(101̄4)-oriented TiMnO₃-II surface; r2SCAN+U (remark: may be polar); surface energy: 1.7 J/m2
(102̄)-oriented GaMgF₅ surface (C2/c, monoclinic); r2SCAN meta-GGA (remark: perhaps lowered by a distortion); surface energy: 0.5 J/m2
BaTiO3 (P63/mmc), (11-20) surface, ending in half a plane of O over O; r2SCAN meta-GGA; surface energy: 0.9 J/m2
(001)-oriented Mo₂Nb₂Zr surface (Cmcm, orthorhombic), 4.7 Å thick; DFT-LDA (remark: doubtful: it includes the strain energy of another functional's geometry); surface energy: 2.5 J/m2
(210)-oriented Ni₄HfSi₂ surface (P4₂/mnm, tetragonal), spin-unpolarized; r2SCAN meta-GGA; surface energy: 2.4 J/m2
Y4CuIn (P21/m), (110) surface, 8.3 Å film; HSE06 hybrid DFT (remark: doubtful: it includes the strain energy of another functional's geometry); surface energy: 1.1 J/m2
(131)-oriented Al₂GaZn₄Au₃Li₁₀As₁₀ surface (C222, orthorhombic); r2SCAN meta-GGA; surface energy: 0.6 J/m2
(201)-oriented SnCoHo surface (Pnma, orthorhombic); r2SCAN meta-GGA; surface energy: 1.4 J/m2
P2O5 (Fdd2), (111) surface; r2SCAN meta-GGA (remark: may be polar); surface energy: 1.0 J/m2
(114)-oriented Ga₃MgCe surface (I4̄m2, tetragonal); r2SCAN+rVV10; surface energy: 1.1 J/m2
(100)-oriented NpCs₃O₂Cl₄ surface (C2/c, monoclinic), top layer half a plane of Cs, then Cl; r2SCAN+rVV10; surface energy: 0.2 J/m2
Ca2CdSe3 (Cc), (33-1) surface; r2SCAN+rVV10; surface energy: 0.5 J/m2
SrIrGa3 (I4mm), (103) surface; r2SCAN meta-GGA; surface energy: 1.0 J/m2
La4Ag2O (I4/mmm), (100) surface, 12.4 Å film; GGA-PBEsol; surface energy: 0.9 J/m2
(111)-oriented Al₃Ti₃C surface (Fd3̄m, cubic); r2SCAN meta-GGA; surface energy: 1.6 J/m2
Ta2AlC MAX phase (P63/mmc), (10-10) surface, 8.0 Å film; r2SCAN meta-GGA; surface energy: 3.1 J/m2
(101̄1)-oriented BN surface (R3m, rhombohedral); r2SCAN+rVV10 (remark: may be polar); surface energy: 3.7 J/m2
(100)-oriented Ga₂BN₂P surface (Imm2, orthorhombic), 6.4 Å thick; PET-MAD-S 1.6 (machine-learned potential); surface energy: 1.2 J/m2
RbLi6NbO6 (R-3m), (12-32) surface; r2SCAN meta-GGA; surface energy: 0.8 J/m2
(101̄0)-oriented Sn₅NiY₃ surface (P6̄2m, hexagonal), 19.9 Å thick; SG4 (remark: doubtful: it includes the strain energy of another functional's geometry); surface energy: 0.7 J/m2
(110)-oriented W₄Ti surface (C2/m, monoclinic); r2SCAN meta-GGA; surface energy: 3.5 J/m2
(112̄2)-oriented Be₂Hf surface (P6/mmm, hexagonal); GGA-PBEsol; surface energy: 2.4 J/m2
Ca2Pt2Cd (Immm), (010) surface, 11.6 Å film; GGA-PBEsol; surface energy: 1.2 J/m2
(205̄)-oriented Al₃Ag₈ surface (C2/m, monoclinic); r2SCAN meta-GGA; surface energy: 1.1 J/m2
(110)-oriented Co₂TiSc surface (P4/mmm, tetragonal), 4.2 Å thick; rMS-RPBEl (remark: doubtful: it includes the strain energy of another functional's geometry); surface energy: 1.9 J/m2
Cd3BeSe4 (P-43m), (331) surface; r2SCAN+rVV10; surface energy: 0.6 J/m2
BaRh2P4 (Fddd), (001) surface; r2SCAN meta-GGA; surface energy: 0.6 J/m2
MnCo5Ga2 (I4/mmm), (100) surface, 8.0 Å film; HSE06 hybrid DFT (remark: doubtful: it includes the strain energy of another functional's geometry); surface energy: 1.5 J/m2
half-Heusler ScAuSn (F-43m), (110) surface, ending in ScAuSn over ScAuSn; r2SCAN meta-GGA; surface energy: 1.4 J/m2
(001)-oriented GaZn₂CuTe₄ surface (I4̄2m, tetragonal), top layer half a plane of Zn, then 2 Te; r2SCAN+rVV10; surface energy: 0.6 J/m2
(310)-oriented In₄Cr surface (Im3̄m, cubic); r2SCAN meta-GGA; surface energy: 0.8 J/m2
(121̄)-oriented ordered ZnHf₀.₅Ti₀.₅N₂ surface (Pc, monoclinic); GGA-PBEsol (remark: may be polar); surface energy: 1.4 J/m2